HSE run on monoclinic CsCdAsSe3 [P2_1/c], erbium atom occupying a cadmium lattice site (ErCd) (remark: 4f levels left out) finished: charge-state transition level (+/-) referenced to the VBM = 1.73 eV, charge-state transition level (+/-) under the CBM = 1.10 eV
HSE run on orthorhombic RuAl2 [Fddd], germanium atom occupying an aluminum lattice site (GeAl) finished: charge-state transition level (+/0) referenced to the VBM = 0.58 eV, charge-state transition level (+/0) under the CBM = 0.01 eV
DD-RSH-CAM run on orthorhombic YSi3N5 [P2_12_12_1], nitrogen on the silicon site (NSi), 4a (0.03, 0.66, 0.84) (remark: further charges may be stable) finished: charge-state transition level (+/0) referenced to the VBM = 2.54 eV, charge-state transition level (+/0) under the CBM = 3.36 eV, charge-state transition level (0/-) referenced to the VBM = 3.57 eV, charge-state transition level (0/-) under the CBM = 2.33 eV
r2SCAN+rVV10 with HSE06 band edges run on orthorhombic Cd3TeS2 [Fdd2], sulfur on the cadmium site (SCd), Wyck. 16b, frac. coords. 0.02 0.08 0.51 (remark: further charges may be stable) finished: charge-state transition level (-/2-) referenced to the VBM = 1.51 eV, charge-state transition level (-/2-) under the CBM = 0.16 eV
r2SCAN with HSE06 band edges run on α-aluminum oxide, silicon interstitial defect (Si_i) finished: charge-state transition level (2+/0) referenced to the VBM = 6.02 eV, charge-state transition level (2+/0) under the CBM = 2.07 eV, charge-state transition level (2-/4-) referenced to the VBM = 8.08 eV, charge-state transition level (2-/4-) under the CBM = 0.01 eV
DD-RSH-CAM run on Li2CN2 [I4/mmm], V on Li's site finished: charge-state transition level (2+/+) referenced to the VBM = 2.25 eV, charge-state transition level (2+/+) under the CBM = 4.65 eV, charge-state transition level (+/0) referenced to the VBM = 4.96 eV, charge-state transition level (0/-) referenced to the VBM = 5.78 eV, charge-state transition level (0/-) under the CBM = 1.12 eV
HSE run on tetragonal BaLa2ZnS5 [I4/mcm], magnesium atom occupying a lanthanum lattice site (MgLa) finished: charge-state transition level (+/-) referenced to the VBM = 0.70 eV, charge-state transition level (+/-) under the CBM = 1.63 eV
r2SCAN+rVV10 with HSE06 band edges run on AgInTeSe [Cc], In vacancy finished: charge-state transition level (+/0) referenced to the VBM = 0.25 eV, charge-state transition level (+/0) under the CBM = 0.67 eV
r2SCAN+rVV10 with HSE06 band edges run on Mg2ZnTe3 [Cc], Li on Mg's site, site 4a at 0 0.08 0 (remark: further charges may be stable) finished: charge-state transition level (0/-) referenced to the VBM = 0.52 eV, charge-state transition level (0/-) under the CBM = 2.40 eV
r2SCAN+rVV10 with HSE06 band edges run on cubic Cd3BeSe4 [P-43m], selenium vacancy (VSe) finished: charge-state transition level (2+/0) referenced to the VBM = 0.74 eV, charge-state transition level (2+/0) under the CBM = 1.38 eV
r2SCAN with HSE06 band edges run on monoclinic K3VO3S [P2_1/m], molybdenum atom occupying a vanadium lattice site (Mo_V) (remark: further charges may be stable) finished: charge-state transition level (+/0) referenced to the VBM = 2.94 eV, charge-state transition level (+/0) under the CBM = 1.40 eV
HSE run on β-ruthenium tetraphosphide, nitrogen atom occupying a phosphorus lattice site (NP), 2i position, fractional coordinates 0.27, 0.43, 0.45 finished: charge-state transition level (0/-) referenced to the VBM = 1.58 eV, charge-state transition level (0/-) under the CBM = 0.35 eV
HSE run on tetragonal SrMgSbF [P4/nmm], oxygen atom occupying an antimony lattice site (OSb) finished: charge-state transition level (+/0) referenced to the VBM = 1.67 eV, charge-state transition level (+/0) under the CBM = 0.02 eV
HSE run on orthorhombic lithium orthogermanate [Cmcm], magnesium atom occupying a lithium lattice site (MgLi), 8e site (0.16, 0, 0) finished: charge-state transition level (+/-) referenced to the VBM = 5.64 eV, charge-state transition level (+/-) under the CBM = 0.56 eV
r2SCAN with HSE06 band edges run on SrSnSi3O9 [P-6c2], Al on Si's site (remark: further charges may be stable) finished: charge-state transition level (0/-) referenced to the VBM = 1.97 eV, charge-state transition level (0/-) under the CBM = 3.76 eV
HSE run on orthorhombic Nb2Pd3Se8 [Pbam], palladium vacancy (VPd), 2a (0, 0, 0) (remark: further charges may be stable) finished: charge-state transition level (-/2-) referenced to the VBM = 0.89 eV, charge-state transition level (-/2-) under the CBM = 0.11 eV
HSE run on monoclinic Ge2SiS4 [P2_1/c], hydrogen interstitial defect (H_i) finished: charge-state transition level (+/-) referenced to the VBM = 1.58 eV, charge-state transition level (+/-) under the CBM = 1.46 eV
HSE run on TaVO5 [P21/c], interstitial O finished: charge-state transition level (2+/+) referenced to the VBM = 0.71 eV, charge-state transition level (2+/+) under the CBM = 2.89 eV, charge-state transition level (+/0) referenced to the VBM = 1.77 eV, charge-state transition level (+/0) under the CBM = 1.83 eV, charge-state transition level (0/2-) referenced to the VBM = 2.12 eV, charge-state transition level (0/2-) under the CBM = 1.49 eV
r²SCAN run on amorphous O0.5714In0.1429Ga0.1429Zn0.1429, carbon atom occupying a zinc site (CZn), site-averaged (remark: the same calculation in HSE06 failed its lab check; a learned potential made the glass) finished: charge-state transition level (2+/0) referenced to the VBM = 2.02 eV
r2SCAN with HSE06 band edges run on rhombohedral Ba2Zr7O16 [R-3], zirconium vacancy (VZr), 18f site, fractional coordinates 0.0, 0.37, 0.88 finished: charge-state transition level (4+/3+) referenced to the VBM = 0.01 eV, charge-state transition level (4+/3+) under the CBM = 5.42 eV, charge-state transition level (3+/2+) referenced to the VBM = 1.12 eV, charge-state transition level (3+/2+) under the CBM = 4.31 eV, charge-state transition level (2+/0) referenced to the VBM = 1.23 eV, charge-state transition level (2+/0) under the CBM = 4.20 eV
r2SCAN+rVV10 with HSE06 band edges run on rhombohedral ScSiSe3 [R-3], hydrogen interstitial defect (H_i) finished: charge-state transition level (+/-) referenced to the VBM = 1.26 eV, charge-state transition level (+/-) under the CBM = 0.78 eV
DD-RSH-CAM run on tetragonal Nb2Ir2GaSb [I-42d], gallium vacancy (VGa) finished: charge-state transition level (2+/+) referenced to the VBM = 0.20 eV, charge-state transition level (2+/+) under the CBM = 0.49 eV
r2SCAN with HSE06 band edges run on Ge7Si9 [Pm], Al on Ge's site, site 1a at 0.63 0 0.63 finished: charge-state transition level (0/-) referenced to the VBM = 0.02 eV, charge-state transition level (0/-) under the CBM = 0.97 eV
r2SCAN with HSE06 band edges run on monoclinic HfSnSi2O7 [C2], tin vacancy (VSn) (remark: further charges may be stable) finished: charge-state transition level (2+/-) referenced to the VBM = 1.16 eV, charge-state transition level (2+/-) under the CBM = 3.01 eV, charge-state transition level (-/2-) referenced to the VBM = 1.44 eV, charge-state transition level (-/2-) under the CBM = 2.72 eV
HSE run on monoclinic HfO2 [P21/c], Sn on Hf's site next to a vacancy of Hf (remark: the host may rearrange around Sn_Hf–v_Hf(0); the host may rearrange around Sn_Hf–v_Hf(-1); Sn_Hf–v_Hf can rearrange into a lower defect) finished: charge-state transition level (0/-) referenced to the VBM = 1.14 eV, charge-state transition level (0/-) under the CBM = 4.54 eV
HSE run on cubic antiperovskite Ca3GeO, thulium atom occupying a calcium lattice site (TmCa) (remark: further charges may be stable; 4f levels left out) finished: charge-state transition level (+/0) referenced to the VBM = 0.49 eV, charge-state transition level (+/0) under the CBM = 0.00 eV
r2SCAN with HSE06 band edges run on Zn2SnSiP4 [I-4], P vacancy finished: charge-state transition level (+/0) referenced to the VBM = 0.86 eV, charge-state transition level (+/0) under the CBM = 1.09 eV, charge-state transition level (0/-) referenced to the VBM = 1.35 eV, charge-state transition level (0/-) under the CBM = 0.59 eV
HSE run on monoclinic Sr3P14 [P2_1/c], germanium atom occupying a phosphorus lattice site (GeP), 4e site (0.38, 0.71, 0.73) finished: charge-state transition level (+/-) referenced to the VBM = 0.89 eV, charge-state transition level (+/-) under the CBM = 1.65 eV
HSE run on corundum-type Mg4Nb2O9, lithium atom occupying a magnesium lattice site (LiMg), 4d position, fractional coordinates 1/3, 2/3, 0.02 (remark: further charges may be stable) finished: charge-state transition level (0/-) referenced to the VBM = 0.68 eV, charge-state transition level (0/-) under the CBM = 4.59 eV
DD-RSH-CAM run on orthorhombic Sr3AlAs3 [Cmce], arsenic on the aluminum site (AsAl) finished: charge-state transition level (-/2-) referenced to the VBM = 1.46 eV, charge-state transition level (-/2-) under the CBM = 0.28 eV
DD-RSH-CAM run on chalcopyrite ZnSnP2 [I-42d], P vacancy finished: charge-state transition level (+/0) referenced to the VBM = 0.60 eV, charge-state transition level (+/0) under the CBM = 1.15 eV, charge-state transition level (0/-) referenced to the VBM = 1.00 eV, charge-state transition level (0/-) under the CBM = 0.75 eV
r2SCAN with HSE06 band edges run on anti-bixbyite magnesium phosphide, phosphorus vacancy (VP), 8a (0, 0, 0) finished: charge-state transition level (3+/2+) referenced to the VBM = 0.46 eV, charge-state transition level (3+/2+) under the CBM = 1.78 eV, charge-state transition level (2+/+) referenced to the VBM = 0.72 eV, charge-state transition level (2+/+) under the CBM = 1.52 eV, charge-state transition level (+/0) referenced to the VBM = 2.17 eV, charge-state transition level (+/0) under the CBM = 0.08 eV